Simulation summary

- BaAg$_{2}$ (112) [Imma]/Sr$_{3}$BiN (110) [Pm$\bar{3}$m] interface: r2SCAN+rVV10 (remark: this method failed a lab check: work of separation) W$_{sep}$ 0.996 J/m2
- Na$_{2}$Se (110) [Fm$\bar{3}$m]/GeAsSe (001) [Pnna] interface: r2SCAN+rVV10 W$_{sep}$ 0.251 J/m2, shortest film–substrate distance 3.03 Å, dipole-induced potential shift at the interface -0.252 eV
- ZnGeP$_{2}$ (101) [I$\bar{4}$2d]/CuGaS$_{2}$ (101) [I$\bar{4}$2d] interface, fit 2: r2SCAN+rVV10 W$_{sep}$ 1.25 J/m2, shortest cross-interface distance d$_{min}$ 2.18 Å
- GaP (110) [F$\bar{4}$3m]/SrN$_{6}$ (001) [Fddd] interface: r2SCAN+rVV10 W$_{sep}$ 0.569 J/m2, shortest film–substrate distance 2.09 Å, dipole-induced potential shift at the interface 0.112 eV
- Rb$_{2}$PbCl$_{6}$ (110) [Fm$\bar{3}$m]/CuGaS$_{2}$ (110) [I$\bar{4}$2d] interface: r2SCAN+rVV10 W$_{sep}$ 0.637 J/m2, shortest film–substrate distance 2.19 Å, dipole-induced potential shift at the interface 1.04 eV
- film of Ta (110) on MoO$_{2}$ ($\bar{1}$01) (tugarinovite type): r2SCAN+rVV10 (remark: this method failed its lab check) W$_{sep}$ 4.02 J/m2, effective work of adhesion min(W$_{sep}$, 2γ_metal) 4.02 J/m2, contact angle (CA) 66 °
- CuSe$_{2}$ (010) [Pnnm]/BaTe (100) [Fm$\bar{3}$m] interface: r2SCAN+rVV10 (remark: this method failed a lab check: work of separation) W$_{sep}$ 0.495 J/m2
- Cmcm NaAlF4(010) on Pna21 CdP2(100): r2SCAN+rVV10 W$_{sep}$ 0.320 J/m2, shortest film–substrate distance 2.62 Å, dipole-induced potential shift at the interface -0.643 eV
- AlInP$_{2}$ (100) [P$\bar{4}$m2] [zincblende (110)]/CeO$_{2}$ (110) [Fm$\bar{3}$m] interface: r2SCAN+rVV10 W$_{sep}$ 1.93 J/m2, shortest film–substrate distance 1.78 Å, dipole-induced potential shift at the interface 2.29 eV
- Li$_{2}$CeN$_{2}$ (0001) [P$\bar{3}$m1]/Ge$_{2}$Sb$_{2}$Te$_{5}$ (0001) [P$\bar{3}$m1] interface: r2SCAN+rVV10 W$_{sep}$ 0.420 J/m2, shortest film–substrate distance 2.72 Å, dipole-induced potential shift at the interface -1.33 eV
- Ta(110) on Ni2B(101) (CuAl2 structure): r2SCAN+rVV10 (remark: this method failed its lab check) W$_{sep}$ 5.10 J/m2, effective work of adhesion min(W$_{sep}$, 2γ_metal) 5.10 J/m2, contact angle (CA) 39 °
- Cmcm YGe(010) on P6/mmm YSi2(10-11): r2SCAN+rVV10 W$_{sep}$ 1.73 J/m2, shortest film–substrate distance 2.50 Å, work function of YGe minus that of YSi$_{2}$ -1.45 eV
- CuCl (110) [F$\bar{4}$3m]/Y$_{2}$O$_{3}$ (110) [Ia$\bar{3}$] interface: r2SCAN+rVV10 W$_{sep}$ 1.14 J/m2, shortest film–substrate distance 1.86 Å, dipole-induced potential shift at the interface 2.39 eV
- PtCoO$_{2}$ (01$\bar{1}$2) [R$\bar{3}$m]/BP (111)B [F$\bar{4}$3m] interface: r2SCAN+rVV10 (remark: this method failed a lab check: work of separation) W$_{sep}$ 2.20 J/m2
- TaO$_{2}$ (101) [P4$_{2}$/mnm]/AgInTe$_{2}$ (110) [I$\bar{4}$2d] interface: r2SCAN+rVV10 (remark: this method failed a lab check: work of separation) W$_{sep}$ 0.860 J/m2
- Ti$_{3}$AlC$_{2}$ (0001) [P6$_{3}$/mmc]/TiC (100) [Fm$\bar{3}$m] interface: r2SCAN+rVV10 W$_{sep}$ 3.88 J/m2, shortest film–substrate distance 2.18 Å, work function of Ti$_{3}$AlC$_{2}$ minus that of TiC 0.187 eV
- MgB$_{9}$N (0001) [R$\bar{3}$m]/Li$_{2}$O (111) [Fm$\bar{3}$m] interface: r2SCAN+rVV10 W$_{sep}$ 0.761 J/m2, shortest film–substrate distance 2.10 Å, dipole-induced potential shift at the interface 2.21 eV
- Fm-3m Al(100) on Fm-3m LaSb(100): r2SCAN+rVV10 W$_{sep}$ 1.07 J/m2, shortest film–substrate distance 2.83 Å, work function of Al minus that of LaSb 0.523 eV
- RuP$_{2}$ (101) [Pnnm]/Si (100) [Fd$\bar{3}$m] interface: r2SCAN+rVV10 W$_{sep}$ 2.56 J/m2, shortest film–substrate distance 2.20 Å, dipole-induced potential shift at the interface 2.33e-05 eV
- Ni$_{3}$P (110) [I$\bar{4}$]/Bi$_{2}$OS$_{2}$ (001) [P4/nmm] interface: r2SCAN+rVV10 (remark: this method failed a lab check: work of separation) W$_{sep}$ 1.12 J/m2
- BaF$_{2}$ (110) [Fm$\bar{3}$m]/Y$_{3}$TaO$_{7}$ (100) [C222$_{1}$] interface, fit 2: r2SCAN+rVV10 W$_{sep}$ 1.22 J/m2, shortest film–substrate distance 2.20 Å, dipole-induced potential shift at the interface -0.268 eV
- P3121 AlPO4(0001) on R3m MoS2(0001): r2SCAN+rVV10 W$_{sep}$ 0.31 J/m2, shortest film–substrate distance 2.68 Å
- Ge$_{2}$ON$_{2}$ (100) [Cmc2$_{1}$]/Ta$_{3}$N$_{5}$ (001) [Cmcm] interface, fit 3: r2SCAN+rVV10 W$_{sep}$ 2.25 J/m2, shortest film–substrate distance 1.89 Å, dipole-induced potential shift at the interface 4.77 eV
- I4/m XeIF7(112) on Fm-3m ZrO2(110): r2SCAN+rVV10 W$_{sep}$ 1.02 J/m2, shortest film–substrate distance 1.99 Å, dipole-induced potential shift at the interface 2.17 eV